First-principles data

crystal; space group; system; functional; remark; result
IrMg2Si2; C2/m; -; r²SCAN; -; "Fermi-level DOS including spin-orbit effects 0.26 per eV per atom; cohesive energy including spin-orbit coupling 4.30 eV atom⁻¹"
Bi2MgCaBa; Cmc21; -; r2SCAN and r2SCAN+rVV10; signs depend on the cell's orientation; "purely electronic Pockels coefficient r33 2.07 pm/V; purely electronic Pockels coefficient r51 0.62 pm/V; purely electronic Pockels coefficient r42 -0.21 pm/V; purely electronic Pockels coefficient r13 0.61 pm/V; purely electronic Pockels coefficient r23 -0.21 pm/V"
Ir2Zn5Ga; Immm; -; r²SCAN; -; V/N 15.6 Å³/atom
GaNi4La2Si; P-3m1; -; r²SCAN; -; "partial DOS of La 5d states at EF per eV and La atom 0.76; partial DOS of La 4f states at EF per eV and La atom 0.084; partial DOS of Ni 3d states at EF per eV and Ni atom 0.56; partial DOS of Ga 4s states at EF per eV and Ga atom 0.031; partial DOS of Ga 4p states at EF per eV and Ga atom 0.65; partial DOS of Si 3p states at EF per eV and Si atom 0.48"
V2AlGaO6; R3; -; r2SCAN+U; -; 15 component of the elastic stiffness tensor in Voigt notation 0.3 GPa
TiBaTeO6; P312; electrons as charge carriers; r2SCAN + SOC; -; "absolute Seebeck coefficient S(T = 300 K) at doping level N = 1e+18 cm⁻³ -511 μV K⁻¹; absolute Seebeck coefficient S(T = 300 K) at doping level N = 1e+19 cm⁻³ -316 μV K⁻¹; absolute Seebeck coefficient S(T = 300 K) at doping level N = 1e+20 cm⁻³ -142 μV K⁻¹; absolute Seebeck coefficient S(T = 300 K) at doping level N = 1e+21 cm⁻³ -37 μV K⁻¹"
Ga2Zn2ScLa; P-3m1; -; r²SCAN; -; "bare plasma frequency ωpl 3.63 eV; root-mean-square Fermi velocity 4.21 ×10⁵ m/s; ρλ 17.9 ×10⁻¹⁶ Ω m²; lowest plasma frequency ωp 2.09 eV; ωp,max 4.19 eV; ρ0λ along the best axis 14.1 ×10⁻¹⁶ Ω m²"
RhSiSe; P21/c; -; r2SCAN+rVV10; -; formation energy per atom -0.67 eV atom⁻¹